Calculated properties

r2SCAN meta-GGA run on Rh4IrAl5 (space group P4/mmm) finished: single-crystal elastic constant C11 = 369 GPa, single-crystal elastic constant C12 = 148 GPa, single-crystal elastic constant C13 = 150 GPa, single-crystal elastic constant C33 = 367 GPa, single-crystal elastic constant C44 = 126 GPa, single-crystal elastic constant C66 = 127 GPa
r2SCAN meta-GGA run on BaSnNb2O8 (space group C2/m) finished: single-crystal elastic constant C44 = 36.1 GPa, single-crystal elastic constant C55 = 25.2 GPa, single-crystal elastic constant C66 = 22.3 GPa, single-crystal elastic constant C15 = -20.9 GPa, single-crystal elastic constant C25 = -8.9 GPa, single-crystal elastic constant C35 = -9.4 GPa
r²SCAN+rVV10 run on BaDy2S4 (space group Pnma) finished: single-crystal elastic constant C44 = 43.3 GPa, single-crystal elastic constant C55 = 30.1 GPa, single-crystal elastic constant C66 = 36.8 GPa
r2SCAN meta-GGA run on Hg3O2Cl2 (space group P21/c) finished: single-crystal elastic constant C46 = -3.2 GPa
r2SCAN meta-GGA run on CaRhGeSi2 (space group I4mm) finished: single-crystal elastic constant C11 = 118 GPa, single-crystal elastic constant C12 = 96.8 GPa, single-crystal elastic constant C13 = 84.7 GPa, single-crystal elastic constant C33 = 178 GPa, single-crystal elastic constant C44 = 42.0 GPa, single-crystal elastic constant C66 = 41.7 GPa
r²SCAN+rVV10 run on C20H20MnN2O8 (space group P-1) finished: single-crystal elastic constant C45 = -4.8 GPa, single-crystal elastic constant C46 = -1.0 GPa, single-crystal elastic constant C56 = -0.6 GPa
r2SCAN meta-GGA run on BaSr2F8 (space group Immm) finished: single-crystal elastic constant C44 = 37.0 GPa, single-crystal elastic constant C55 = 12.2 GPa, single-crystal elastic constant C66 = 40.5 GPa
r²SCAN+rVV10 run on YPTeS3 (space group P-1) finished: single-crystal elastic constant C44 = 9.6 GPa, single-crystal elastic constant C55 = 14.2 GPa, single-crystal elastic constant C66 = 13.8 GPa, single-crystal elastic constant C14 = 2.6 GPa, single-crystal elastic constant C15 = -8.9 GPa, single-crystal elastic constant C16 = -12.9 GPa